Compound  Symmetry  Functional  Result
cubic NaRbKSb  No. 216  DFT-PBEsol  unit cell volume (Z = 4) 594.6 Å³; volume per atom 37.17 Å³
tetragonal TiAlCu2  No. 99  DFT (LDA)  unit cell volume 52.06 Å³; number of formula units Z 1; volume per atom 13.01 Å³
CuInGe2O6  R3  SG4  unit cell volume (hexagonal axes) 305.2 Å³; number of formula units Z 3
indium antimonide  -  DFT (LDA)  unit cell volume (8 atoms) 270.7 Å³
BaMgS2  R-3m  r²SCAN+rVV10  unit cell volume (hexagonal axes, Z = 3) 292.0 Å³
orthorhombic NaLiO  No. 65  r²SCAN+rVV10  unit cell volume 148.9 Å³; number of atoms in the cell 12
trigonal ordered In0.5Al0.5N  No. 156  SevenNet-0 (machine-learned potential)  unit cell volume 53.21 Å³; number of atoms in the cell 4
hexagonal ZrTiCrC  No. 187  DFT-PBEsol  unit cell volume (8 atoms) 113.2 Å³
SrNiGe2  R-3m  MACE-MPA-0 (machine-learned potential)  unit cell volume (hexagonal axes, 12 atoms) 248.1 Å³
gallium phosphide  -  LAK  unit cell volume 168.1 Å³; number of formula units Z 4; volume per atom 21.01 Å³
hexagonal Zn2SbI  No. 187  DFT-PBEsol  unit cell volume (4 atoms) 97.64 Å³; volume per atom 24.41 Å³
rhombohedral Zr2V2C3N  No. 166  DFT-r2SCAN  unit cell volume (hexagonal axes) 260.8 Å³; number of atoms in the cell 24; volume per atom 10.87 Å³
monoclinic ordered MoS0.5Se1.5  No. 12  PBE+D3(BJ)  unit cell volume 458.6 Å³; number of atoms in the cell 24
rhombohedral HfWCSi  No. 160  DFT-PBEsol  unit cell volume (hexagonal axes, Z = 3) 168.0 Å³
orthorhombic silver aluminum telluride  No. 31  DFT-r2SCAN  unit cell volume 248.4 Å³; number of atoms in the cell 8; volume per atom 31.05 Å³
cubic perovskite BaNbO3  Pm-3m  DFT-PBEsol  unit cell volume (Z = 1) 67.60 Å³